Calculated properties

compound & space group & method & result \\
\hline
SbSO & #139 & HSE06 & unit-cell volume 208.0 Å³; number of formula units Z 4 \\
Na$_{3}$PO$_{4}$ & #9 & r²SCAN & unit-cell volume (Z = 4) 403.5 Å³ \\
SrPdCuGe2 & I-4m2, #119 & MACE-MPA-0 (machine-learned potential) & unit-cell volume 198.2 Å³; number of formula units Z 2 \\
GaBAsSb & #24 & B3PW91 & unit-cell volume (Z = 4) 325.1 Å³ \\